[r2SCAN] trigonal Ni2AuCuSn4 (space group No. 164): cell volume V = 148.9 Å³, number of formula units Z = 1